Pm-3m ScAl3(110) on P42/mnm SnO2(100) by r²SCAN+rVV10 (remark: this method failed a lab check: work of separation) => work of separation W_sep 3.00 J/m²
Ba1 Pd1 Te1 (space group No. 109), holes by HSE06 + SOC => Seebeck coefficient S at T = 300 K and doping concentration 1e+18 cm⁻³ 526 μV/K, Seebeck coefficient S at T = 300 K and doping concentration 1e+21 cm⁻³ 54 μV/K